Computed values

compound, space group, system, theory, remark, result
Ba3MgGe2O8, P-3m1, -, r²SCAN, -, quadrupole coupling size (Ge) 31.8 MHz; highest NQR line (Ge) 5.30 MHz
CdZnSn₂As₄, I-4, positive charge carriers (holes), r2SCAN + SOC, "The undoped crystal's own electrons and holes change the coefficient by 10 μV/K or more up to 10¹⁸ per cm³ at 300 K, up to 10¹⁹ at 600 K and up to 10²⁰ at 900 K, and the second set's often at heavier doping and lower temperature too. Those values, of which some even have their sign reversed, hang on the gap, and on giving electrons and holes the same relaxation time. r2SCAN usually makes a gap too narrow. HSE06 gives these bands a gap of 0.45 eV", "highest power factor over relaxation time (with a coefficient of at least 100 microvolt per K, 300 K) 6.3 ×10¹⁰ W/(m K² s); highest power factor over relaxation time (with a coefficient of at least 100 microvolt per K, 600 K) 29 ×10¹⁰ W/(m K² s)"
Mn₄S₃Se, Cm, -, PET-OMat-S (machine-learned potential), not the ground state, volume 23.4 Å³ per atom
TiPd₅Cu₂, Pbam, -, r²SCAN, -, resistivity times mean free path along worst axis 31.5 ×10⁻¹⁶ Ω m²
MgVCl6, R-3, -, MACE-MPA-0 (machine-learned potential), -, lowest optical phonon at the zone centre (negative if imaginary) 82.71 cm⁻¹
Ca₂HfZrO₆, P2₁/c, -, r²SCAN, -, vibrational free energy (50 K) 60 meV/atom; vibrational free energy (100 K) 59 meV/atom; vibrational free energy (200 K) 49 meV/atom; vibrational free energy (298 K) 32 meV/atom; vibrational free energy (600 K) -60 meV/atom; vibrational free energy (1000 K) -237 meV/atom
CaSb, P6₃/mmc, +4.5% equibiaxial strain in (0001), WC, -, calculated band gap 0.00 eV
Ti₄SiGe₃, Cm, at the lattice parameters of Sn₄SiGe₃, HISS, -, largest spin moment on one atom 1.037 μB
Nb₁₁Ru, Immm, uniaxial strain ∥ [010]: -3%, r²SCAN, -, "density of states within about 0.4 eV of the Fermi level 1.062 states/eV per atom; energy relative to the unstrained cell 10.13 meV/atom; uniaxial stress, positive in tension -5.594 GPa"
Au(001) on LaB6(111) (calcium hexaboride structure), -, -, r2SCAN+rVV10, -, work of separation 1.88 J/m²; work of adhesion (at most twice the metal's surface energy) 1.88 J/m²; contact angle 69 degrees; spacing 1.81 Å
Ba₄AgAu₃, Pmm2, -, r²SCAN, -, reflectance (450 nm) 36 %; reflectance (550 nm) 41 %; reflectance (633 nm) 51 %; reflectance (650 nm) 54 %
Ba₄In₂O₇, Cmcm, "(151) facet, terminated by half a plane of Ba over InO₂, from the bulk band edges", r2SCAN+rVV10, -, surface ionization energy 3.10 eV
P-4m2 AlInP2(001) [zincblende (100)] on P4/nmm LaOCl(001), -, -, r2SCAN+rVV10 with HSE06 band edges, -, valence offset (film less substrate) 2.48 eV; conduction offset (film less substrate) -0.931 eV
Cs₂RbF₃, I4/mmm, -, r²SCAN, -, vibrational free energy (50 K) 19 meV/atom; vibrational free energy (100 K) 12 meV/atom; vibrational free energy (200 K) -18 meV/atom; vibrational free energy (298 K) -58 meV/atom; vibrational free energy (600 K) -228 meV/atom; vibrational free energy (1000 K) -512 meV/atom
La₃Pt₄Ge₂Si₂, Immm, -, r²SCAN, -, shear modulus 39.1 GPa; Young's modulus 106 GPa; Poisson ratio 0.35; density 10.1 g/cm³; hydrostatic bulk modulus 117 GPa; universal anisotropy index 0.29
Rb₄Pb₉, P2₁/m, -, r²SCAN, -, energy above hull 0.0 meV/atom; cohesive energy 2.46 eV/atom; density 6.63 g/cm³; formation energy with spin-orbit coupling -0.322 eV/atom